Simulation summary

PBEsol run on Pb2PtS2Se (space group C2/c, monoclinic) finished: conventional cell volume (24 atoms) = 548.2 Å³, volume per atom = 22.84 Å³
BEEF-vdW run on LaLi2O6Ru (space group Fm-3m, cubic) finished: volume of the unit cell (40 atoms) = 608.2 Å³
mBEEF run on thortveitite-type Ca2As2O7 (space group C2/m) finished: volume of the conventional unit cell = 327.5 Å³, number of atoms in the cell = 22, volume per atom = 14.89 Å³
HSE06 run on Mo3B4 (space group Immm) finished: cell volume V (14 atoms) = 132.5 Å³, volume per atom = 9.466 Å³
PBE run on Cu4NiSn (space group P63mc, hexagonal) finished: conventional cell volume = 162.8 Å³, number of formula units Z = 2
LDA run on SrAg2PtGe (space group I4mm) finished: conventional cell volume = 199.8 Å³, number of formula units Z = 2
r2SCAN run on Hf2NZr (space group P63/mmc, hexagonal) finished: volume of the conventional unit cell (8 atoms) = 140.0 Å³, volume per atom = 17.50 Å³
PET-OMAD-S (machine-learned potential) run on Cs3I4K (space group Pm-3m, cubic) finished: cell volume = 425.0 Å³, number of atoms in the cell = 8
HSE06+D3 run on CsLaO12P4 (space group P21, monoclinic) finished: volume of the unit cell (Z = 2) = 578.5 Å³, volume per atom = 16.07 Å³
r2SCAN run on MnFe6Co (space group Pmm2) finished: cell volume V (8 atoms) = 95.44 Å³
PBE run on PtRuS4 (space group Cmmm, orthorhombic) finished: volume of the unit cell (Z = 2) = 219.2 Å³, volume per atom = 18.26 Å³
PBEsol run on Ag2AuPd5 (space group P2/m, monoclinic) finished: unit-cell volume = 122.5 Å³, number of formula units Z = 1, volume per atom = 15.31 Å³
r2SCAN+rVV10 run on NiRbS3Th (space group Cmcm, orthorhombic) finished: cell volume V = 610.1 Å³, number of atoms in the cell = 24
PBEsol run on In2Al4N3As3 (space group P3m1) finished: unit-cell volume = 211.9 Å³, number of formula units Z = 1
LDA run on GeBi2Se4 (space group R3m) finished: unit-cell volume (hexagonal axes) = 534.9 Å³, number of atoms in the cell = 21
r2SCAN+rVV10 run on CsPrTe2 (space group R-3m, rhombohedral) finished: volume of the conventional unit cell (hexagonal axes, Z = 3) = 502.7 Å³
r2SCAN+D3 run on hexagonal Laves phase Os2Sc finished: volume of the unit cell = 196.2 Å³, number of formula units Z = 4
HISS run on AlZn3 (space group C2/m, monoclinic) finished: cell volume V = 123.6 Å³, number of atoms in the cell = 8
PBEsol run on Br12Cu2SiSn (space group P-1, triclinic) finished: cell volume V = 478.9 Å³, number of formula units Z = 1, volume per atom = 29.93 Å³
PET-OMat-S (machine-learned potential) run on GaIn2Zr (space group I4/mmm, tetragonal) finished: cell volume (8 atoms) = 167.5 Å³
r2SCAN run on Al3NiY (space group Pnma, orthorhombic) finished: volume of the conventional unit cell = 346.3 Å³, number of formula units Z = 4, volume per atom = 17.32 Å³
PET-MAD-S 1.6 (machine-learned potential) run on BaLa2Cu (space group P4mm) finished: cell volume V = 135.1 Å³, number of formula units Z = 1
vdW-DF run on CdCl6In2Pb (space group R3, rhombohedral) finished: volume of the conventional unit cell (hexagonal axes, Z = 3) = 993.3 Å³
PBEsol run on Li2TaNbO6 (space group Amm2) finished: conventional cell volume = 277.8 Å³, number of formula units Z = 2